Crystal	Symmetry	Method	Unit cell volume [Å³]	Number of formula units Z	Volume per atom [Å³]
AuI (gold(I) iodide)	P4<sub>2</sub>/ncm	revPBE+D3	243.4	4	30.43